{"formula": "Ti2Mg4SiGeN8", "sg": "Pm, no. 6", "xc": "DFT (PBEsol)", "unit-cell volume [Å³]": 188.2, "number of atoms in the cell": 16, "volume per atom [Å³]": 11.76}